r2SCAN meta-GGA predicts that ordered Sr2Ir2Al0.5Ga0.5Si [No. 107] has a unit-cell volume (24 atoms) of 562.9 Å³ and a volume per atom of 23.45 Å³.
GGA-PBEsol predicts that ordered Mg0.25Cd0.25Zn0.5Te [No. 38] has a unit-cell volume (16 atoms) of 491.9 Å³ and a volume per atom of 30.74 Å³.
r²SCAN+rVV10 gives tristrontium aluminate [No. 148] a unit-cell volume (hexagonal axes) of 1507 Å³ and a number of formula units Z of 9.
MACE-MPA-0 (machine-learned potential) gives Ba3LaAg4 [No. 123] a unit-cell volume (8 atoms) of 266.8 Å³.
DFT-LDA gives mercury(II) telluride [No. 136] a unit-cell volume of 280.8 Å³ and a number of formula units Z of 4.
PET-OMat-S (machine-learned potential) gives Nb4Co3 [No. 191] a unit-cell volume of 103.4 Å³, a number of atoms in the cell of 7 and a volume per atom of 14.78 Å³.
r2SCAN meta-GGA gives Be2VN3 [No. 9] a unit-cell volume (24 atoms) of 208.6 Å³.
optB88-vdW predicts that Y2S2Te [No. 164] has a unit-cell volume of 132.4 Å³ and a number of atoms in the cell of 5.
GGA-PBEsol gives ordered Sn0.5Ge0.5 [No. 119] a unit-cell volume (4 atoms) of 90.18 Å³.
r²SCAN+rVV10 predicts that Sn4ZnS5 [I4/mmm] has a unit-cell volume of 479.5 Å³, a number of atoms in the cell of 20 and a volume per atom of 23.98 Å³.
GGA-PBEsol gives Ti4CoCu [No. 123] a unit-cell volume (Z = 1) of 85.86 Å³.
r²SCAN+U gives Bi2MoO6 [Pca21] a unit-cell volume (Z = 4) of 501.5 Å³ and a volume per atom of 13.93 Å³.
r²SCAN+rVV10 predicts that La3TlO [Pm-3m] has a unit-cell volume of 129.4 Å³ and a number of atoms in the cell of 5.
HSE06 hybrid DFT predicts that LiOsAlH6 [No. 146] has a unit-cell volume (hexagonal axes) of 253.0 Å³, a number of formula units Z of 3 and a volume per atom of 9.370 Å³.
r²SCAN+rVV10 predicts that NaSrAsTe3 [P1] has a unit-cell volume of 201.9 Å³ and a number of formula units Z of 1.
GGA-PBEsol predicts that α-KHF2 [I4/mcm] has a unit-cell volume of 212.4 Å³ and a number of atoms in the cell of 16.
GGA-PBEsol predicts that Rb2MgHF3 [No. 71] has a unit-cell volume (Z = 2) of 226.4 Å³.
PET-MAD-S 1.6+D3(BJ) (machine-learned potential) predicts that Ga6AlInSe4S4 [No. 8] has a unit-cell volume of 752.5 Å³ and a number of formula units Z of 2.
GGA-PBEsol gives AgAu5In2 [No. 25] a unit-cell volume (Z = 1) of 142.9 Å³ and a volume per atom of 17.86 Å³.
GGA-PBEsol gives ScBiO3 [No. 161] a unit-cell volume (hexagonal axes, 30 atoms) of 405.4 Å³.
B3LYP predicts that LiMgVO4 [No. 63] has a unit-cell volume of 305.5 Å³ and a number of formula units Z of 4.
r2SCAN meta-GGA predicts that Mg2CdSnO4 [No. 44] has a unit-cell volume of 259.4 Å³ and a number of atoms in the cell of 16.
r2SCAN meta-GGA predicts that copper cobalt sulfide [No. 227] has a unit-cell volume of 837.8 Å³ and a number of formula units Z of 8.
HSE06 hybrid DFT gives Ni2Sn3 [No. 164] a unit-cell volume of 93.54 Å³, a number of formula units Z of 1 and a volume per atom of 18.71 Å³.
SCAN gives rutile magnesium difluoride a unit-cell volume of 63.96 Å³, a number of atoms in the cell of 6 and a volume per atom of 10.66 Å³.
r2SCAN meta-GGA gives TlGaTe2 [I4/mcm] a unit-cell volume (16 atoms) of 508.1 Å³ and a volume per atom of 31.76 Å³.
DFT-LDA gives ZnPbBi2 [P4/mmm] a unit-cell volume of 104.8 Å³ and a number of atoms in the cell of 4.
GGA-PBE predicts that L12 WCo3 has a unit-cell volume of 46.42 Å³, a number of atoms in the cell of 4 and a volume per atom of 11.61 Å³.
revPBE predicts that W2BSi [P-6m2] has a unit-cell volume (4 atoms) of 53.24 Å³.
GGA-PBEsol predicts that Ca2LaTaO6 [No. 148] has a unit-cell volume (hexagonal axes, 30 atoms) of 427.3 Å³.
GGA-PBEsol gives RbO [No. 71] a unit-cell volume of 173.5 Å³ and a number of atoms in the cell of 8.
vdW-DF-C09 gives CdNbAu2 [No. 123] a unit-cell volume (4 atoms) of 71.08 Å³.